[r2SCAN+rVV10] MgAl₂Se₄(0001)/K₃Sb(0001): work of interfacial separation = 0.225 J/m², smallest cross-interface atomic separation = 3.46 Å
[r2SCAN+rVV10] Fm-3m Co2FeAl(110) on Pnma SrTa2O6(100) (remark: this method failed a lab check: work of separation): work of interfacial separation = 0.89 J/m²
[r2SCAN+rVV10] Ca(001) deposited on Mo₂C(111): work of separation (WoS) = 2.23 J/m², work of adhesion (capped at twice the metal surface energy) = 1.10 J/m², contact angle = 0 degrees, film–substrate separation = 1.55 Å
[r2SCAN+rVV10] I4/mmm BaO2(001) on R-3c Ga2O3(10-11): work of interfacial separation = 0.66 J/m², smallest cross-interface atomic separation = 1.94 Å, interfacial dipole = -1.57 eV
[r2SCAN+rVV10] C2/m AlNbO4(110) on Fm-3m CsF(110): work of interfacial separation = 1.19 J/m², smallest cross-interface atomic separation = 1.86 Å, interfacial dipole = 3.64 eV
[r2SCAN+rVV10] Pb(111) on BaWO4(001) (scheelite structure) (remark: this method failed a lab check: a work of adhesion's change between two substrates): work of separation (WoS) = 0.340 J/m², work of adhesion (capped at twice the metal surface energy) = 0.338 J/m², contact angle = 106 degrees
[r2SCAN+rVV10] Ta₄AlC₃(0001)/LaYO₃(001) (remark: this method failed a lab check: work of separation): work of interfacial separation = 2.28 J/m²
[r2SCAN+rVV10] 6H SiC(0001)B/RuAs₂(010): work of interfacial separation = 3.07 J/m², smallest cross-interface atomic separation = 1.90 Å, interfacial dipole = 0.84 eV